Simulation summary

Calculations on holes in U2K2O7 (P21/c, No. 14) with r²SCAN + SOC yield a Seebeck coefficient at 300 K (doping 1e+18 per cm³) of 630 μV/K, a Seebeck coefficient at 300 K (doping 1e+19 per cm³) of 432 μV/K, a Seebeck coefficient at 300 K (doping 1e+20 per cm³) of 239 μV/K and a Seebeck coefficient at 300 K (doping 1e+21 per cm³) of 80 μV/K.

With r²SCAN + SOC, we obtain for holes in α-BiSeO3Cl (remark: The holes are so heavy that they may hop rather than move in bands, which the calculation assumes) a Seebeck coefficient at 300 K (doping 1e+18 per cm³) of 751 μV/K, a Seebeck coefficient at 300 K (doping 1e+19 per cm³) of 553 μV/K, a Seebeck coefficient at 300 K (doping 1e+20 per cm³) of 356 μV/K and a Seebeck coefficient at 300 K (doping 1e+21 per cm³) of 167 μV/K.

Calculations on holes in Li3IrH6 (Pnma) with HSE06 + SOC yield a Seebeck coefficient at 300 K (doping 1e+18 per cm³) of 604 μV/K, a Seebeck coefficient at 300 K (doping 1e+19 per cm³) of 407 μV/K and a Seebeck coefficient at 300 K (doping 1e+20 per cm³) of 226 μV/K.

Calculations on electrons in InAgTeS (Cc, No. 9) with HSE06 + SOC yield a Seebeck coefficient at 300 K (doping 1e+18 per cm³) of -232 μV/K, a Seebeck coefficient at 300 K (doping 1e+19 per cm³) of -82 μV/K and a Seebeck coefficient at 300 K (doping 1e+20 per cm³) of -23 μV/K.

Calculations on electrons in PtSe2 (R-3m) with r²SCAN + SOC (remark: The undoped crystal's own electrons and holes change the coefficient by 10 μV/K or more up to 10¹⁹ per cm³ at 600 K and up to 10²⁰ at 900 K, and the second set's often at heavier doping and lower temperature too. Those values hang on the gap, and on giving electrons and holes the same relaxation time. r2SCAN usually makes a gap too narrow. HSE06 gives these bands a gap of 0.76 eV) yield a Seebeck coefficient at 300 K (doping 1e+18 per cm³) of -570 μV/K, a Seebeck coefficient at 300 K (doping 1e+19 per cm³) of -373 μV/K, a Seebeck coefficient at 300 K (doping 1e+20 per cm³) of -190 μV/K and a Seebeck coefficient at 300 K (doping 1e+21 per cm³) of -62 μV/K.

Calculations on electrons in In2CdSe4 (I-42m, No. 121) with r²SCAN + SOC yield a Seebeck coefficient at 300 K (doping 1e+18 per cm³) of -243 μV/K, a Seebeck coefficient at 300 K (doping 1e+19 per cm³) of -88 μV/K and a Seebeck coefficient at 300 K (doping 1e+20 per cm³) of -25 μV/K.

With r²SCAN + SOC, we obtain for holes in Sr3Ge2B6O16 (P-1, No. 2) (remark: The holes are so heavy that they may hop rather than move in bands, which the calculation assumes) a Seebeck coefficient at 300 K (doping 1e+18 per cm³) of 746 μV/K, a Seebeck coefficient at 300 K (doping 1e+19 per cm³) of 548 μV/K, a Seebeck coefficient at 300 K (doping 1e+20 per cm³) of 350 μV/K and a Seebeck coefficient at 300 K (doping 1e+21 per cm³) of 156 μV/K.

Calculations on holes in Ge2AsS2 (C2/m, No. 12) with HSE06 + SOC yield a Seebeck coefficient at 300 K (doping 1e+18 per cm³) of 5 μV/K, a Seebeck coefficient at 300 K (doping 1e+19 per cm³) of 5 μV/K, a Seebeck coefficient at 300 K (doping 1e+20 per cm³) of 5 μV/K and a Seebeck coefficient at 300 K (doping 1e+21 per cm³) of 2 μV/K.

Calculations on holes in Li3AuS2 (Ibam) with HSE06 + SOC yield a Seebeck coefficient at 300 K (doping 1e+18 per cm³) of 432 μV/K, a Seebeck coefficient at 300 K (doping 1e+19 per cm³) of 241 μV/K, a Seebeck coefficient at 300 K (doping 1e+20 per cm³) of 107 μV/K and a Seebeck coefficient at 300 K (doping 1e+21 per cm³) of 41 μV/K.

Calculations on electrons in SnCa2Te3 (Immm, No. 71) with HSE06 + SOC yield a Seebeck coefficient at 300 K (doping 1e+18 per cm³) of -500 μV/K, a Seebeck coefficient at 300 K (doping 1e+19 per cm³) of -306 μV/K, a Seebeck coefficient at 300 K (doping 1e+20 per cm³) of -132 μV/K and a Seebeck coefficient at 300 K (doping 1e+21 per cm³) of -23 μV/K.

With r²SCAN + SOC, we obtain for holes in Nb2LaRb2O7Cl (P4/mmm, No. 123) a Seebeck coefficient at 300 K (doping 1e+18 per cm³) of 754 μV/K, a Seebeck coefficient at 300 K (doping 1e+19 per cm³) of 556 μV/K, a Seebeck coefficient at 300 K (doping 1e+20 per cm³) of 358 μV/K and a Seebeck coefficient at 300 K (doping 1e+21 per cm³) of 162 μV/K.

Calculations on electrons in Al2Sr3O6 (I4/mmm, No. 139) with HSE06 + SOC yield a Seebeck coefficient at 300 K (doping 1e+18 per cm³) of -436 μV/K, a Seebeck coefficient at 300 K (doping 1e+19 per cm³) of -244 μV/K, a Seebeck coefficient at 300 K (doping 1e+20 per cm³) of -94 μV/K and a Seebeck coefficient at 300 K (doping 1e+21 per cm³) of -38 μV/K.

With HSE06 + SOC, we obtain for holes in K4SiO4 (P21/c, No. 14) (remark: The holes are so heavy that they may hop rather than move in bands, which the calculation assumes) a Seebeck coefficient at 300 K (doping 1e+18 per cm³) of 774 μV/K, a Seebeck coefficient at 300 K (doping 1e+19 per cm³) of 576 μV/K, a Seebeck coefficient at 300 K (doping 1e+20 per cm³) of 377 μV/K and a Seebeck coefficient at 300 K (doping 1e+21 per cm³) of 176 μV/K.

With r²SCAN + SOC, we obtain for electrons in VAg3Se3S (R3m, No. 160) (remark: The undoped crystal's own electrons and holes change the coefficient by 10 μV/K or more up to 10¹⁹ per cm³ at 600 K and up to 10²⁰ at 900 K, and the second set's often at heavier doping and lower temperature too. Those values, of which some even have their sign reversed, hang on the gap, and on giving electrons and holes the same relaxation time. r2SCAN usually makes a gap too narrow. HSE06 gives these bands a gap of 1.53 eV; The electrons are so heavy that they may hop rather than move in bands, which the calculation assumes) a Seebeck coefficient at 300 K (doping 1e+18 per cm³) of -821 μV/K, a Seebeck coefficient at 300 K (doping 1e+19 per cm³) of -623 μV/K, a Seebeck coefficient at 300 K (doping 1e+20 per cm³) of -425 μV/K and a Seebeck coefficient at 300 K (doping 1e+21 per cm³) of -228 μV/K.

Calculations on electrons in Bi2DyO4I (P4/mmm, No. 123) with r²SCAN + SOC yield a Seebeck coefficient at 300 K (doping 1e+18 per cm³) of -330 μV/K, a Seebeck coefficient at 300 K (doping 1e+19 per cm³) of -149 μV/K and a Seebeck coefficient at 300 K (doping 1e+20 per cm³) of -41 μV/K.

Calculations on holes in Ga2MgGeN4 (I-42m, No. 121) with HSE06 + SOC yield a Seebeck coefficient at 300 K (doping 1e+18 per cm³) of 620 μV/K, a Seebeck coefficient at 300 K (doping 1e+19 per cm³) of 424 μV/K, a Seebeck coefficient at 300 K (doping 1e+20 per cm³) of 244 μV/K and a Seebeck coefficient at 300 K (doping 1e+21 per cm³) of 100 μV/K.

With r²SCAN + SOC, we obtain for electrons in β′-Mg9Si5 (remark: The undoped crystal's own electrons and holes change the coefficient by 10 μV/K or more up to 10¹⁹ per cm³ at 300 K, up to 10²⁰ at 600 K and up to 10²⁰ at 900 K, and the second set's often at heavier doping and lower temperature too. Those values hang on the gap, and on giving electrons and holes the same relaxation time. r2SCAN usually makes a gap too narrow. HSE06 gives these bands a gap of 0.17 eV) a Seebeck coefficient at 300 K (doping 1e+18 per cm³) of -84 μV/K, a Seebeck coefficient at 300 K (doping 1e+19 per cm³) of -205 μV/K, a Seebeck coefficient at 300 K (doping 1e+20 per cm³) of -110 μV/K and a Seebeck coefficient at 300 K (doping 1e+21 per cm³) of -27 μV/K.

With r²SCAN + SOC, we obtain for holes in PdCaF6 (R-3, No. 148) (remark: The holes are so heavy that they may hop rather than move in bands, which the calculation assumes) a Seebeck coefficient at 300 K (doping 1e+18 per cm³) of 843 μV/K, a Seebeck coefficient at 300 K (doping 1e+19 per cm³) of 645 μV/K, a Seebeck coefficient at 300 K (doping 1e+20 per cm³) of 446 μV/K and a Seebeck coefficient at 300 K (doping 1e+21 per cm³) of 246 μV/K.

With HSE06 + SOC, we obtain for holes in AlAgS2 (P3m1, No. 156) a Seebeck coefficient at 300 K (doping 1e+18 per cm³) of 638 μV/K, a Seebeck coefficient at 300 K (doping 1e+19 per cm³) of 440 μV/K, a Seebeck coefficient at 300 K (doping 1e+20 per cm³) of 248 μV/K and a Seebeck coefficient at 300 K (doping 1e+21 per cm³) of 90 μV/K.

Calculations on holes in Nd2O2Te (I4/mmm, No. 139) with HSE06 yield a Seebeck coefficient at 300 K (doping 1e+18 per cm³) of 622 μV/K, a Seebeck coefficient at 300 K (doping 1e+19 per cm³) of 425 μV/K, a Seebeck coefficient at 300 K (doping 1e+20 per cm³) of 232 μV/K and a Seebeck coefficient at 300 K (doping 1e+21 per cm³) of 69 μV/K.

Calculations on electrons in LiCs2AsO4 (Cmc21, No. 36) with HSE06 + SOC yield a Seebeck coefficient at 300 K (doping 1e+18 per cm³) of -382 μV/K, a Seebeck coefficient at 300 K (doping 1e+19 per cm³) of -193 μV/K and a Seebeck coefficient at 300 K (doping 1e+20 per cm³) of -59 μV/K.

With r²SCAN + SOC, we obtain for holes in TeSO4 (Ima2, No. 46) a Seebeck coefficient at 300 K (doping 1e+18 per cm³) of 720 μV/K, a Seebeck coefficient at 300 K (doping 1e+19 per cm³) of 522 μV/K, a Seebeck coefficient at 300 K (doping 1e+20 per cm³) of 325 μV/K and a Seebeck coefficient at 300 K (doping 1e+21 per cm³) of 134 μV/K.

Calculations on holes in RbPO3 (P21/c, No. 14) with HSE06 + SOC (remark: The holes are so heavy that they may hop rather than move in bands, which the calculation assumes) yield a Seebeck coefficient at 300 K (doping 1e+18 per cm³) of 754 μV/K, a Seebeck coefficient at 300 K (doping 1e+19 per cm³) of 555 μV/K, a Seebeck coefficient at 300 K (doping 1e+20 per cm³) of 357 μV/K and a Seebeck coefficient at 300 K (doping 1e+21 per cm³) of 163 μV/K.

Calculations on holes in akimotoite (MgSiO3) (R-3) with HSE06 + SOC yield a Seebeck coefficient at 300 K (doping 1e+18 per cm³) of 778 μV/K, a Seebeck coefficient at 300 K (doping 1e+19 per cm³) of 580 μV/K, a Seebeck coefficient at 300 K (doping 1e+20 per cm³) of 383 μV/K and a Seebeck coefficient at 300 K (doping 1e+21 per cm³) of 199 μV/K.

With r²SCAN + SOC, we obtain for holes in Zn2MgS3 (Cmc21, No. 36) a Seebeck coefficient at 300 K (doping 1e+18 per cm³) of 599 μV/K, a Seebeck coefficient at 300 K (doping 1e+19 per cm³) of 402 μV/K, a Seebeck coefficient at 300 K (doping 1e+20 per cm³) of 219 μV/K and a Seebeck coefficient at 300 K (doping 1e+21 per cm³) of 80 μV/K.

Calculations on holes in MgSrGe (Pnma, No. 62) with r²SCAN + SOC (remark: The undoped crystal's own electrons and holes change the coefficient by 10 μV/K or more up to 10¹⁹ per cm³ at 600 K and up to 10²⁰ at 900 K, and the second set's often at heavier doping and lower temperature too. Those values, of which some even have their sign reversed, hang on the gap, and on giving electrons and holes the same relaxation time. r2SCAN usually makes a gap too narrow. HSE06 gives these bands a gap of 0.35 eV) yield a Seebeck coefficient at 300 K (doping 1e+18 per cm³) of 422 μV/K, a Seebeck coefficient at 300 K (doping 1e+19 per cm³) of 243 μV/K, a Seebeck coefficient at 300 K (doping 1e+20 per cm³) of 100 μV/K and a Seebeck coefficient at 300 K (doping 1e+21 per cm³) of 37 μV/K.

With HSE06 + SOC, we obtain for electrons in NiMgCaH4 (P213, No. 198) a Seebeck coefficient at 300 K (doping 1e+18 per cm³) of -699 μV/K, a Seebeck coefficient at 300 K (doping 1e+19 per cm³) of -501 μV/K, a Seebeck coefficient at 300 K (doping 1e+20 per cm³) of -304 μV/K and a Seebeck coefficient at 300 K (doping 1e+21 per cm³) of -122 μV/K.

With r²SCAN + SOC, we obtain for holes in Rh4InLiO8 (F-43m, No. 216) (remark: The undoped crystal's own electrons and holes change the coefficient by 10 μV/K or more up to 10¹⁸ per cm³ at 600 K and up to 10²⁰ at 900 K, and the second set's often at heavier doping and lower temperature too. Those values, of which some even have their sign reversed, hang on the gap, and on giving electrons and holes the same relaxation time. r2SCAN usually makes a gap too narrow. HSE06 gives these bands a gap of 2.36 eV) a Seebeck coefficient at 300 K (doping 1e+18 per cm³) of 773 μV/K, a Seebeck coefficient at 300 K (doping 1e+19 per cm³) of 575 μV/K, a Seebeck coefficient at 300 K (doping 1e+20 per cm³) of 377 μV/K and a Seebeck coefficient at 300 K (doping 1e+21 per cm³) of 189 μV/K.

With HSE06 + SOC, we obtain for electrons in trigonal K1.5Na0.5SeO4 a Seebeck coefficient at 300 K (doping 1e+18 per cm³) of -413 μV/K, a Seebeck coefficient at 300 K (doping 1e+19 per cm³) of -221 μV/K and a Seebeck coefficient at 300 K (doping 1e+20 per cm³) of -72 μV/K.

With HSE06 + SOC, we obtain for holes in ordered Mg0.75Zn0.25O (Cmmm, No. 65) a Seebeck coefficient at 300 K (doping 1e+18 per cm³) of 870 μV/K, a Seebeck coefficient at 300 K (doping 1e+19 per cm³) of 671 μV/K, a Seebeck coefficient at 300 K (doping 1e+20 per cm³) of 473 μV/K and a Seebeck coefficient at 300 K (doping 1e+21 per cm³) of 277 μV/K.

With r²SCAN + SOC, we obtain for electrons in NaZnSiO4H (P212121, No. 19) a Seebeck coefficient at 300 K (doping 1e+18 per cm³) of -392 μV/K, a Seebeck coefficient at 300 K (doping 1e+19 per cm³) of -202 μV/K and a Seebeck coefficient at 300 K (doping 1e+20 per cm³) of -63 μV/K.

Calculations on holes in Ca2Bi2O5 (P-1) with r²SCAN + SOC (remark: The holes are so heavy that they may hop rather than move in bands, which the calculation assumes) yield a Seebeck coefficient at 300 K (doping 1e+18 per cm³) of 671 μV/K, a Seebeck coefficient at 300 K (doping 1e+19 per cm³) of 473 μV/K, a Seebeck coefficient at 300 K (doping 1e+20 per cm³) of 276 μV/K and a Seebeck coefficient at 300 K (doping 1e+21 per cm³) of 94 μV/K.